crystal, symmetry, functional, total spin moment per formula unit [μB]
Zr2AsTe, "R3m, rhombohedral", r2SCAN, 0.00